Within SevenNet-l3i5 (machine-learned potential), In2Al2P3As in P-4m2 is found to have a volume of the unit cell of 194.7 Å³, a number of formula units Z of 1 and a volume per atom of 24.34 Å³. monoclinic In2IBr in C2/m, no. 12 was studied in WC, where its volume of the unit cell equals 611.4 Å³ and its number of formula units Z equals 4. Within PBE+U, KBa2Fe3O6 in Fmmm is found to have a volume of the unit cell (96 atoms) of 1595 Å³. Within r²SCAN, tetragonal Ca4Ir2InGaN2 in I4/mmm, no. 139 is found to have a volume of the unit cell of 387.7 Å³, a number of formula units Z of 2 and a volume per atom of 19.39 Å³. Within PET-OMat-S (machine-learned potential), tetragonal Co-Pt-Ni compound CoPt2Ni5 in I4/mmm, no. 139 is found to have a volume of the unit cell (Z = 2) of 194.3 Å³ and a volume per atom of 12.14 Å³. Ba2Bi2O5 in P21/c was studied in HSE06, where its volume of the unit cell (18 atoms) equals 344.2 Å³. monoclinic thallium strontium iodide (TlSr2I5) in Cc, no. 9 was studied in PBE, where its volume of the unit cell (Z = 4) equals 1607 Å³. Within optB88-vdW, tetragonal Ti-Nb-Bi compound TiNbBi in P4/nmm, no. 129 is found to have a volume of the unit cell of 122.6 Å³, a number of formula units Z of 2 and a volume per atom of 20.43 Å³. Within optB86b-vdW, monoclinic K3Cr2P3S12 in P21/c, no. 14 (remark: it relaxed far from the starting structure) is found to have a volume of the unit cell (Z = 4) of 2037 Å³ and a volume per atom of 25.46 Å³. ZrIr6Al in P4/mmm was studied in r²SCAN, where its volume of the unit cell equals 118.3 Å³ and its number of formula units Z equals 1. orthorhombic Y-Zn-Ga compound YZn2Ga in Amm2, no. 38 was studied in PET-OMat-S (machine-learned potential), where its volume of the unit cell (16 atoms) equals 298.5 Å³ and its volume per atom equals 18.65 Å³. orthorhombic dititanium nitride in Fddd, no. 70 was studied in PBEsol, where its volume of the unit cell equals 295.9 Å³ and its number of formula units Z equals 8.